Mg2HgSe3 (Cc), electrons
functional: HSE06 + spin-orbit coupling
peak relaxation-time-normalized power factor at 300 K: 1.7 ×10¹⁰ W/(m K² s)
peak relaxation-time-normalized power factor at 600 K: 4.6 ×10¹⁰ W/(m K² s)
peak relaxation-time-normalized power factor at 900 K: 8.2 ×10¹⁰ W/(m K² s)

AlLuO3 (No. 167)
functional: r2SCAN shifted to the HSE06 gap
refractive index at 589 nm (E ⊥ c): 1.98
n (E ∥ c, λ = 589 nm): 1.94
experiment: AlLuO3 (Pnma): refractive index 1.94 (single crystal, at 365 nm, Ce-activated)

ordered Mg0.5Zn0.5O (No. 26)
functional: r²SCAN
percent expansion of the a axis for 1% volume expansion: 0.29
percentage b-axis strain at 1% volumetric strain: 0.32
Δc/c_0 in percent at a ΔV/V_0 of 1%: 0.39

As2BiS4 (No. 1)
functional: perturbation theory (r2SCAN)
optical dielectric constant (AMSET input): 9.5

S12TeY6 (No. 148)
functional: r²SCAN
ω_p: 0.49 eV
Fermi velocity v_F (rms): 1.27 ×10⁵ m/s
product of electrical resistivity ρ and carrier mean free path λ: 318 ×10⁻¹⁶ Ω m²
smallest intraband plasma frequency: 0.39 eV
largest principal value of ω_p: 0.54 eV
ρλ along the most favorable axis: 284 ×10⁻¹⁶ Ω m²

LuO6Y3 (No. 5), small hole polaron
functional: r²SCAN
stabilisation energy of the self-trapped state: 0.49 eV
height of the level above the top of the valence band: 1.36 eV
strain energy of the distorted lattice: 0.87 eV

Ag2HgS2SnTe2 (No. 5), free carriers (electrons)
functional: r2SCAN + spin-orbit coupling
remark: The undoped crystal's own electrons and holes change the coefficient by 10 μV/K or more up to 10¹⁸ per cm³ at 600 K and up to 10¹⁹ at 900 K, and the second set's often at heavier doping and lower temperature too. Those values hang on the gap, and on giving electrons and holes the same relaxation time. r2SCAN usually makes a gap too narrow. HSE06 gives these bands a gap of 0.58 eV
peak relaxation-time-normalized power factor at 300 K: 3.0 ×10¹⁰ W/(m K² s)
peak relaxation-time-normalized power factor at 600 K: 11 ×10¹⁰ W/(m K² s)
peak relaxation-time-normalized power factor at 900 K: 21 ×10¹⁰ W/(m K² s)

IrTaZn (No. 63)
functional: r²SCAN
product of resistivity and electron mean free path along the least favourable axis: 17.4 ×10⁻¹⁶ Ω m²

AgInSe2(110)/GaSb(110) heterojunction
functional: r2SCAN+rVV10 with HSE06 band edges
remark: not checked against measurements
VBO (AgInSe2 relative to GaSb): -1.03 eV
CBO (AgInSe2 relative to GaSb): -0.76 eV

Sr4CuAg3 (Pmm2)
functional: r²SCAN
C11: 44.3 GPa
C12: 24.7 GPa
C13: 20.4 GPa
C22: 51.5 GPa
C23: 22.9 GPa
C33: 40.9 GPa

AlFeSc2 (No. 123)
functional: r²SCAN
fractional change in magnetic moment per fractional change in volume: 1.41
K: 76.0 GPa

In2PdSr (No. 63)
functional: r²SCAN
room-temperature resistivity: 21 micro-ohm cm

LaPd6Al (P4/mmm)
functional: r²SCAN
calculated band gap E_g: 0.0 eV

BiO8SbV2 (No. 3)
functional: LDA
calculated band gap E_g: 2.5 eV

Cs3CuRb2Sb2 (No. 166)
functional: HSE
calculated band gap E_g: 1.4 eV

H6Rb3Rh (No. 225)
functional: PET-OMat-S (machine-learned potential)
remark: without LO-TO splitting
highest phonon wavenumber at q = 0 (without LO–TO splitting): 1854 cm-1